Simulation summary

## wurtzite aluminum nitride [P63mc, hexagonal], B-for-Al substitution next to a Ga-for-Al substitution
HSE06 hybrid DFT results
remark: shallow levels aren't counted
most positive stable charge state: 1 e
most negative thermodynamically stable charge state: 0 e